Computed values

At the PET-OMat-S (machine-learned potential) level, HfNbRu4Si4 (space group P4/mmm) shows a unit cell volume of 153.3 Å³ and a number of formula units Z of 1. At the r2SCAN meta-GGA level, Be2P4SiSn (space group I-4) shows a unit cell volume of 291.8 Å³ and a number of atoms in the cell of 16.